{"formula": "ordered ScIr₂Ga₀.₅Al₀.₅", "sg": "P4/mmm", "xc": "r2SCAN", "bulk modulus B [GPa]": 212}
{"formula": "Zr₃N₄", "sg": "C2/m", "xc": "r2SCAN", "bulk modulus B [GPa]": 194, "experiment": "Zr3N4 (cubic (c-Zr3N4), I-43d): bulk modulus 219 GPa"}
{"formula": "SrNiO₃", "sg": "Pnma", "xc": "r2SCAN", "bulk modulus B [GPa]": 96}
{"formula": "YScN₂", "sg": "R3̄m", "xc": "r2SCAN", "bulk modulus B [GPa]": 187}
{"formula": "Ti2Fe3Ga", "sg": "P63/mmc", "xc": "r2SCAN", "bulk modulus B [GPa]": 141}
{"formula": "Ni₂AuZn", "sg": "P4/mmm", "xc": "r2SCAN", "bulk modulus B [GPa]": 178}
{"formula": "Ba3Cr2O6", "sg": "R-3c", "xc": "r²SCAN+U", "bulk modulus B [GPa]": 114}
{"formula": "YbTl3", "sg": "Pm-3m", "xc": "r2SCAN", "bulk modulus B [GPa]": 40}
{"formula": "Zr₂Ge", "sg": "I4/mmm", "xc": "r2SCAN", "bulk modulus B [GPa]": 124}
{"formula": "LiCuInAlSe₄", "sg": "I4̄", "xc": "PET-OMat-S (machine-learned potential)", "bulk modulus B [GPa]": 45}
{"formula": "Co₅Pt", "sg": "Cmmm", "xc": "PBEsol", "bulk modulus B [GPa]": 244}
{"formula": "ordered Mg₀.₅Zn₁.₅Al", "sg": "C2/c", "xc": "r2SCAN", "bulk modulus B [GPa]": 74}
{"formula": "Mg₆PtAg", "sg": "R3̄m", "xc": "r2SCAN", "bulk modulus B [GPa]": 66}
{"formula": "Mo2N", "sg": "P-31m", "xc": "PBEsol", "bulk modulus B [GPa]": 323, "experiment": "Mo2N (phase not stated): bulk modulus 301 GPa"}
{"formula": "Zn3HgSe2STe", "sg": "Pm", "xc": "PET-OMat-S (machine-learned potential)", "bulk modulus B [GPa]": 49}
{"formula": "Rb₂GeCl₅Br", "sg": "I4mm", "xc": "PET-OMAD-S (machine-learned potential)", "bulk modulus B [GPa]": 13}
{"formula": "Pa", "sg": "I4/mmm", "xc": "r2SCAN", "bulk modulus B [GPa]": 100, "experiment": "bulk modulus 118 GPa (Pa-I, body-centered tetragonal, 298 K, isothermal, Birch-Murnaghan fit, high-pressure X-ray diffraction)"}
{"formula": "Pd₄Cu₃Sb₂", "sg": "C2/m", "xc": "r2SCAN", "bulk modulus B [GPa]": 146}
{"formula": "TaCoSi", "sg": "Pnma", "xc": "r2SCAN", "bulk modulus B [GPa]": 253}
{"formula": "CoTeI", "sg": "Pmmn", "xc": "LDA", "bulk modulus B [GPa]": 36}
{"formula": "Ga₂SnBi₂", "sg": "I4/mmm", "xc": "r²SCAN+rVV10", "bulk modulus B [GPa]": 55}
{"formula": "Ba₂Nd₂Cu₂Ti₂O₁₁", "sg": "P4/mmm", "xc": "r2SCAN", "bulk modulus B [GPa]": 147}
{"formula": "C₈H₇O₂RbTe", "sg": "P2₁/c", "xc": "r²SCAN+rVV10", "bulk modulus B [GPa]": 13}
{"formula": "Na₂ZnO₂", "sg": "I4/mmm", "xc": "LDA", "bulk modulus B [GPa]": 63}
{"formula": "Ni₂PdGe₄", "sg": "R3̄m", "xc": "r2SCAN", "bulk modulus B [GPa]": 136}
{"formula": "RaPdCl₆", "sg": "R3̄m", "xc": "PET-MAD-S 1.6 (machine-learned potential)", "bulk modulus B [GPa]": 22}
{"formula": "c-Si", "xc": "B3LYP", "bulk modulus B [GPa]": 89, "experiment": "bulk modulus 99 GPa (diamond)"}
{"formula": "ZrRu₃Ge₂Si₂", "sg": "Pm", "xc": "MACE-MPA-0 (machine-learned potential)", "bulk modulus B [GPa]": 148}
{"formula": "SrFeBP2O8(OH)2", "sg": "C2/c", "xc": "r²SCAN+U", "bulk modulus B [GPa]": 86}
{"formula": "Ca₂CuNiN₂", "sg": "Pmmm", "xc": "r2SCAN", "bulk modulus B [GPa]": 110}
{"formula": "Mg₅MnO₆", "sg": "C2/m", "xc": "r²SCAN+U", "bulk modulus B [GPa]": 165}
{"formula": "MnGa", "sg": "I41/amd", "xc": "r2SCAN", "bulk modulus B [GPa]": 110}